We ran DFT (r2SCAN) on ScNi₃Ga₂ (P6₃/mmc) (uniaxially strained by -2% along [0001]) and found that its electronic DOS in a window of about ±0.4 eV centered on the Fermi energy is 0.463 states/eV per atom, its E_strained − E_unstrained is 2.768 meV atom⁻¹ and its axial stress under uniaxial loading (tensile positive) is -3.485 GPa.

We ran r2SCAN shifted to the HSE06 gap on Mg₄MnSe₅ (C2/m) and found that its calculated absorption onset energy minus bandgap is 0.71 eV, its energy at which direct absorption first reaches 10 per micrometre is 3.83 eV, its α_dir(589 nm) is 0.00 per μm and its ideal solar cell efficiency η (thickness L = 0.5 μm, direct absorption) is 2.8 %.

We ran AK13 on Mn substituting for Mg (site 1 of 3) in wadsleyite (Mg2SiO4) (Imma) (1 in 8) and found that its total spin moment per cell is 5.001 μB and its largest atomic spin magnetic moment is 4.605 μB.

We ran r2SCAN+rVV10 on a film of IrO₂(110) on SnO₂(100) and found that its shortest interfacial contact distance is 2.06 angstrom and its interface dipole potential is -0.74 eV.

When Cu₂C₄N₂H₄SI₂ (P1̄) is calculated with hybrid DFT (HSE06), the calculated minimum direct band gap is 1.99 eV, the calculated band gap including spin-orbit coupling is 1.88 eV and the calculated minimum direct band gap with spin-orbit coupling is 1.89 eV.

When a (001)-oriented surface of Ti₃WSi₄As₄ (P4mm) is calculated with DFT (r2SCAN), the surface formation energy is 0.8 J/m^2.

We ran DFT (r2SCAN) on Ba₂CuSi₃ (Fmmm) and found that its elastic constant C44 is 35.9 GPa, its elastic constant C55 is 52.4 GPa and its elastic constant C66 is 35.7 GPa.

When Cs₂CrCl₄ (I4/mmm) is calculated with r2SCAN+U+rVV10, the density of states at the Fermi level is 0.098 per eV per atom.

When Ca₂Pd₃Ge (R3̄m) is calculated with r2SCAN + SOC (remark: The undoped crystal's own electrons and holes change the coefficient by 10 μV/K or more up to 10²¹ per cm³ at 300 K, up to 10²¹ at 600 K and up to 10²¹ at 900 K, and the second set's often at heavier doping and lower temperature too. Those values, of which some even have their sign reversed, hang on the overlap, and on giving electrons and holes the same relaxation time), the intrinsic conductivity normalised by the relaxation time τ at 300 K is 350 ×10¹⁸ per Ω m s, the intrinsic conductivity normalised by the relaxation time τ at 600 K is 350 ×10¹⁸ per Ω m s and the intrinsic conductivity normalised by the relaxation time τ at 900 K is 360 ×10¹⁸ per Ω m s.

We ran r2SCAN+rVV10 on SrHBr (P4/nmm) and found that its density is 4.37 g cm⁻³, its energy above the lowest-energy combination of other phases is -53 meV atom⁻¹ and its cohesive energy is 3.55 eV/atom. Measurements on it find a density of 4.22 g/cm³ (PbClF type, 298 K).

When CuAu₆Sn (C2/m) is calculated with DFT (r2SCAN), the perceptual lightness L* is 87, the a* (CIELAB colour) is 1, the CIELAB b* (+ yellow, − blue) is 13 and the CIELAB chroma C* is 13.

When P on W's site in 2H-WSe2 (P63/mmc) (in the growth that favours it most) is calculated with r2SCAN+rVV10 with HSE06 band edges (remark: further charges may be stable), the formation energy in the +1 charge state with the Fermi level at the valence band maximum is 2.67 eV, the formation energy in the 0 charge state with the Fermi level at the valence band maximum is 2.61 eV and the formation energy in the -1 charge state with the Fermi level at the valence band maximum is 3.13 eV.

When Cs2Pm2HfTe6 (C2/m) is calculated with r2SCAN+rVV10, the ΔE(VB1–VB2) is 0.00 eV.

When Al₅Sb₃Te₃ (Pmm2) is calculated with DFT (r2SCAN), the calculated minimum direct band gap is 1.27 eV.

We ran DFT-PBEsol on the (100) surface of Pd3Au2AgSn6 (C2/m) (6.6 Å film) and found that its calculated bandgap energy is 0.0 eV.

When Ni4Pd5Cu (P4/mmm) is calculated with DFT (r2SCAN), the real part of the dielectric constant at a wavelength of 633 nm is -15 and the absorptive part ε2 of the complex permittivity for 633 nm light is 18.

We ran r2SCAN with HSE06 band edges on a magnesium-site vacancy (V_Mg) in alpha-MgAgSb (growth conditions most conducive to defect formation) and found that its defect formation energy with EF halfway between the VBM and CBM is 0.41 eV.

When Ba2CuIr3O12 (C2/m) is calculated with DFT (r2SCAN), the calculated band gap including spin-orbit coupling is 0.00 eV.

When C₁₆H₁₀O₁₀Zn₂ (P1̄) is calculated with r2SCAN+rVV10, the formation energy per atom is -0.6 eV/atom.

We ran DFT (r2SCAN) on AlV₂Se₄ (Fd3̄m) and found that its asymmetry parameter η of the Se EFG tensor is 0.11.

We ran DFT (r2SCAN) on Ni₃Cu (P6̄m2) and found that its PDOS(EF) of nickel 3d orbitals per eV per atom of Ni is 0.89 and its PDOS(EF) of copper 3d orbitals per eV per atom of Cu is 0.11.

When Zr₂AlSi₂ (Immm) is calculated with DFT (r2SCAN), the G is 86 GPa and the tensile modulus is 214 GPa.

When Ca3RhC4 (Immm) is calculated with r2SCAN, from the Fermi surface, the mean free-carrier plasma frequency ωpl is 3.53 eV.

When Mn₃W(PO₄)₆ (R3) is calculated with r2SCAN+U shifted to the HSE06 gap, the n(0) is 1.99, the high-frequency dielectric constant is 3.95, the refractive index at 589 nm is 2.09, the long-wavelength birefringence is 0.010, the Δn at 589 nm is 0.012 and the V-number is 11.

We ran r2SCAN+rVV10 on ZnMnTe2 (R3m) and found that its isochoric specific heat capacity (298 K) is 0.256 kJ/(kg K).

We ran r2SCAN+rVV10 on BaCaI₄ (P2/m) and found that its volume is 46 Å3/atom.

We ran r2SCAN+rVV10 on LaGaSe3 (C2/m) and found that its E above hull is 66 meV atom⁻¹, its cohesive energy is 4.54 eV/atom and its density is 5.62 g cm⁻³.

We ran DFT-PBEsol on BaZnInGa₂ (Imm2) and found that its formation energy per atom is -0.4 eV/atom.

When Ti₃Au₄Zn₂ (C2/m) is calculated with DFT (r2SCAN), the largest local spin moment inside an integration sphere is 0.99 μB.

When GaAl₆Sb₃As₄ (C2/m) is calculated with DFT (r2SCAN), the lowest Γ-point phonon frequency excluding acoustic modes (imaginary reported as negative) is 38.74 cm⁻¹.

We ran DFT (r2SCAN) on the arsenic-chlorine pair (As_Te–Cl_Te) in zinc-blende CdTe (F4̄3m) and found that its E_bind (As_Te⁻ + Cl_Te⁺ ⇌ (As_Te–Cl_Te)⁰, positive means attraction) is 0.35 eV.

When Ca₂HgP₂ (I4/mmm) (lattice parameters set to Sr₂HgP₂ values) is calculated with r2SCAN0, the calculated bandgap energy is 1.8 eV.